DFT results

According to DFT-LDA, ordered Si0.5Ge0.4Sn0.1 in Imm2 (remark: doubtful: it includes the strain energy of another functional's geometry) has a formation energy from the elements of 0.05 eV atom⁻¹.

According to r2SCAN with HSE06 band edges, a Se_{Ga} center in monoclinic gallium(III) selenide (site 4a at 0.03 0.25 0.5, in the growth that favours it most) has a formation energy in the +3 charge state with the Fermi level at the valence band maximum of 0.65 eV, a formation energy in the +1 charge state with the Fermi level at the valence band maximum of 0.92 eV, a formation energy in the 0 charge state with the Fermi level at the valence band maximum of 1.27 eV, a formation energy in the -1 charge state with the Fermi level at the valence band maximum of 2.08 eV and a formation energy in the -2 charge state with the Fermi level at the valence band maximum of 3.93 eV.

According to AM05, ordered Hf1.5Ti0.5CS in P-6m2 (remark: doubtful: it includes the strain energy of another functional's geometry) has an energy relative to the P3m1 ordering of 1.965 meV per atom.

According to r2SCAN meta-GGA, calcium bromapatite (Ca5(PO4)3Br) has an E above hull of 0.0 meV per atom, an energy of cohesion of 5.77 eV atom⁻¹ and a crystal density of 3.37 g/cm^3. In the lab, Ca5(PO4)3Br (P63/m) shows a density of 3.376 g/cm³ (apatite, X-ray density, from lattice parameters).

At the r2SCAN+rVV10 level, C16H12O4Sn in P-42_1c shows an average QTAIM atomic volume of Sn of 18.9 Å³, an average QTAIM atomic volume of H of 6.2 Å³, an average QTAIM atomic volume of C of 12.3 Å³ and an average QTAIM atomic volume of O of 15.2 Å³.

According to r2SCAN+rVV10, LiPb2YTe4 in P2/m has a Te 5p PDOS per atom integrated over occupied states of 4.6 and a centre of gravity of the occupied Te 5p states with respect to the top of the valence band of -2.43 eV.

According to PBEsol+DMFT, PtFeO2 (11-20) in R-3m (6.9 Å film) has a max. long-lived d moment (PM state) of 4.735 Bohr magnetons and a largest instantaneous d-shell moment m_inst of 4.761 Bohr magnetons.

At the r2SCAN with HSE06 band edges level, a H_{i} center in NaVO2F2 in P2_1 (remark: further charges may be stable) shows a 300 K emission peak width (FWHM) for capture of a VBM hole by the 0 charge state of 0.70 eV.

According to r2SCAN+rVV10, Ag2HgSnTeS3 in Cm has an average QTAIM atomic volume of Ag of 22.2 Å³, an average QTAIM atomic volume of Hg of 26.0 Å³, an average QTAIM atomic volume of Sn of 20.5 Å³, an average QTAIM atomic volume of Te of 37.5 Å³ and an average QTAIM atomic volume of S of 26.7 Å³.

According to r2SCAN meta-GGA, Sc4NiRh3 in P4/mmm has an average QTAIM atomic volume of Sc of 10.3 Å³, an average QTAIM atomic volume of Ni of 20.2 Å³ and an average QTAIM atomic volume of Rh of 23.1 Å³.

At the r2SCAN shifted to the HSE06 gap + SOC level, Cs4PtS in P4/mmm shows a calculated optical absorption onset relative to Eg of 0.41 eV, a direct optical absorption onset E_onset at 10 μm⁻¹ of 2.97 eV, an α_dir(589 nm) of 1.2 per μm and a photovoltaic efficiency limit of a 0.5 μm film from direct optical transitions of 17.2 %.

At the r2SCAN meta-GGA level, iron mercury thiocyanate in I-4 shows a high-frequency edge of the phonon DOS of 2178 cm^-1, a highest LO phonon frequency at Γ of 2173 cm^-1, a mean vibrational frequency of 458 cm^-1, a Debye temperature from the mean phonon frequency of 879 K, a maximum phonon gap of 1296 cm^-1 and a ZPE of 85.2 meV per atom.